DFT results

## Rh4CuGa3 (R-3m)
DFT (r2SCAN) results
states at the Fermi level per eV per atom of its element (Rh 4d): 0.50
states at the Fermi level per eV per atom of its element (Cu 3d): 0.26
states at the Fermi level per eV per atom of its element (Ga 4s): 0.014
states at the Fermi level per eV per atom of its element (Ga 4p): 0.096

## Ba2Au3ZnIn4 (P-4m2)
DFT (r2SCAN) results
energy of formation: -0.6 eV/atom

## zircon-type HfSiO4(110)/orthorhombic AlGaN2(100) [wurtzite (11-20)]
r2SCAN+rVV10 with HSE06 band edges results
valence offset (film less substrate): -2.51 eV
conduction offset (film less substrate): 0.388 eV

## Fe3Pt4Cu (P4/mmm)
DFT (PBEsol) results
lattice constant a: 2.701 Å
lattice constant c: 14.65 Å
density: 15.71 g/cm³
mean distance to the nearest neighbour: 2.638 Å

## cubic Ba2BiTaO6
DFT (r2SCAN) results
shear modulus: 61.9 GPa
Young's modulus: 162 GPa
Poisson ratio: 0.31
density: 7.93 g/cm³
hydrostatic bulk modulus: 141 GPa
universal anisotropy index: 0.92

## PuCu2P2 (P-3m1)
DFT (r2SCAN) results
net moment: 0.0 μB/atom

## Bi3ScSe6 (P21/m)
HSE06+SOC results
undoped conductivity over relaxation time (third, 300 K): 1.9e-05 ×10¹⁸ per Ω m s
undoped conductivity over relaxation time (third, 600 K): 0.014 ×10¹⁸ per Ω m s
undoped conductivity over relaxation time (third, 900 K): 0.12 ×10¹⁸ per Ω m s

## Mg3Pt12Sb (P4/mmm)
DFT (r2SCAN) results
mean Bader charge (Mg): 1.66 e
mean Bader charge (Pt): -0.50 e
mean Bader charge (Sb): 1.06 e

## ordered CdSe0.75S0.25 (Pmn21), 300 K
r2SCAN+rVV10 results
lattice thermal conductivity: 4.5 W/(m K)
isotopically pure lattice thermal conductivity: 4.6 W/(m K)
lattice thermal conductivity in 100 nm grains: 2.2 W/(m K)
lattice thermal diffusivity: 3.1 mm²/s
isochoric heat capacity: 1.44 MJ/(m³ K)
heat capacity weighted anharmonic linewidth percent of frequency: 2.5

## Be2Ge2AsP3 (C2), 600 K
DFT (r2SCAN) results
lattice thermal conductivity (a): 24 W/(m K)
lattice thermal conductivity (b): 22 W/(m K)
lattice thermal conductivity (c): 23 W/(m K)

## NaCuC2 (P4/mmm)
DFT (r2SCAN) results
lowest optical phonon at the zone centre (negative if imaginary): 98.69 cm⁻¹

## BaZrS3 (C2/m)
r2SCAN+rVV10 results
gap slope with pressure: -97.1 meV/GPa
calculated gap slope with log volume: 4.28 eV
calculated least direct gap slope with log volume: 4.60 eV
hydrostatic bulk modulus: 44.0 GPa